Calculated properties

Crystal & Theory & Result \\
\hline
Fm-3m Ir(100) on I41/a CaWO4(001) & r2SCAN+rVV10 & shortest distance across 2.03 Å; interface dipole 1.07 eV \\
film of Fd-3m carbon (110) on C2/c tin niobate (100) & r2SCAN+rVV10 & shortest distance across 2.26 Å \\
film of P-6m2 tungsten mononitride (10-10) on F-43m aluminum antimonide (100), fit 2 & r2SCAN+rVV10 & shortest distance across 1.91 Å; interface dipole 0.00829 eV \\
film of I41md niobium phosphide (001) on P4132 Nb3Al2C (100) & r2SCAN+rVV10 & shortest distance across 2.12 Å \\
film of Fm-3m Co2MnSi (110) on Fddd scandium(III) telluride (001) & r2SCAN+rVV10 & shortest distance across 2.56 Å; interface dipole 0.18 eV \\
Pnma Co2Si(101) on R-3m Bi2Te3(0001) & r2SCAN+rVV10 & shortest distance across 2.42 Å \\
film of P21/c strontium pyroborate (101) on P3221 silica (10-10) & r2SCAN+rVV10 & shortest distance across 1.62 Å; interface dipole -4.48 eV \\
film of Fm-3m platinum (110) on F-43m aluminum phosphide (110) & r2SCAN+rVV10 & shortest distance across 2.20 Å; interface dipole 0.63 eV \\